r2SCAN+U predicts that GaCrTeO6 [P4_2nm] has a conventional cell volume (Z = 2) of 187.4 Å³.

GGA-PBE gives Mg3Cu3As4 [P-43m] a conventional cell volume (10 atoms) of 208.7 Å³.

DFT-LDA gives RuAg2SOF4 [Cm] (remark: doubtful: it relaxed to a cell whose proportions differ from the given one's by over 8%) a conventional cell volume of 232.6 Å³, a number of formula units Z of 2 and a volume per atom of 12.92 Å³.

PET-OMat-S (machine-learned potential) gives B2CS [R3m] a conventional cell volume (hexagonal axes) of 109.0 Å³, a number of atoms in the cell of 12 and a volume per atom of 9.080 Å³.

r2SCAN meta-GGA predicts that SrTa3O4 [P2_1/m] has a conventional cell volume (80 atoms) of 1211 Å³ and a volume per atom of 15.14 Å³.

GGA-PBE predicts that CdZnTe2 [P3m1] has a conventional cell volume (4 atoms) of 130.2 Å³.

r2SCAN+rVV10 predicts that Rb2La2CeS6 [C2/m] has a conventional cell volume (Z = 2) of 707.5 Å³.

GGA-PBEsol gives GeSc2S4 [I-4m2] a conventional cell volume (Z = 2) of 278.4 Å³.

GGA-PBE predicts that Sc4N3F3 [C2] has a conventional cell volume (20 atoms) of 262.5 Å³.

r2SCAN+rVV10 predicts that KCrSCl2 [P4/mmm] has a conventional cell volume (Z = 1) of 112.0 Å³.

r2SCAN meta-GGA gives Rb2SnTe5 [I4/mcm] a conventional cell volume (32 atoms) of 1219 Å³.

GFN1-xTB (tight binding) gives GeBi4Te7 [P-3m1] a conventional cell volume of 346.5 Å³ and a number of atoms in the cell of 12.

r2SCAN meta-GGA gives BiSbO4 (bismuth antimonate) [Cmmm] a conventional cell volume (12 atoms) of 171.2 Å³ and a volume per atom of 14.27 Å³.

SevenNet-0 (machine-learned potential) predicts that RbTl2Bi [Fm-3m] has a conventional cell volume (16 atoms) of 566.8 Å³.

r2SCAN meta-GGA predicts that CrPa2O7 [R-3m] has a conventional cell volume (hexagonal axes) of 363.6 Å³ and a number of formula units Z of 3.

SevenNet-0 (machine-learned potential) gives ScNbInC [P6_3mc] a conventional cell volume (Z = 2) of 136.1 Å³.

GGA-PBEsol gives Hf4Ta4SiGe3 [Amm2] a conventional cell volume (24 atoms) of 426.5 Å³ and a volume per atom of 17.77 Å³.

r2SCAN meta-GGA predicts that Sc4In3N7 [R3m] has a conventional cell volume (hexagonal axes) of 500.1 Å³ and a number of atoms in the cell of 42.

GGA-PBEsol predicts that Sc2RuZn2 [I4/mmm] has a conventional cell volume of 165.2 Å³ and a number of formula units Z of 2.

r2SCAN meta-GGA gives CrThO4(IO3)2 [P2_12_12_1] a conventional cell volume (Z = 4) of 840.6 Å³.

r2SCAN meta-GGA gives BaCaOsO6 [P312] a conventional cell volume of 148.4 Å³ and a number of atoms in the cell of 9.

r2SCAN meta-GGA gives CdIn [P4/mmm] a conventional cell volume of 47.92 Å³, a number of formula units Z of 1 and a volume per atom of 23.96 Å³.

r2SCAN meta-GGA gives Ag2O(SO4)2 [I41md] a conventional cell volume of 929.2 Å³ and a number of formula units Z of 4.

GGA-PBEsol predicts that MnFePtNi5 [Immm] has a conventional cell volume (16 atoms) of 183.1 Å³ and a volume per atom of 11.45 Å³.

GGA-PBEsol predicts that Sc4LiZnGa2 [P4/mmm] has a conventional cell volume of 146.5 Å³ and a number of atoms in the cell of 8.

r2SCAN+U predicts that Rb2NiO2 [I4/mmm] has a conventional cell volume of 225.9 Å³ and a number of atoms in the cell of 10.

PET-MAD-S 1.6+D3(BJ) (machine-learned potential) gives MgCdS2 [P3m1] a conventional cell volume of 94.56 Å³ and a number of formula units Z of 1.

SevenNet-l3i5 (machine-learned potential) predicts that CoPt3Ni2 [C2/m] has a conventional cell volume (Z = 2) of 160.8 Å³.

r2SCAN meta-GGA predicts that Y2AgAl [P4/mmm] has a conventional cell volume (4 atoms) of 95.04 Å³ and a volume per atom of 23.76 Å³.

r2SCAN meta-GGA gives AgAlGeSe2S2 [C2] a conventional cell volume of 333.0 Å³ and a number of formula units Z of 2.

r2SCAN meta-GGA gives Nb3GaN [Cmcm] a conventional cell volume (Z = 4) of 290.2 Å³.

r2SCAN meta-GGA gives BaRh2P4 [I4/mmm] a conventional cell volume (Z = 2) of 265.0 Å³ and a volume per atom of 18.93 Å³.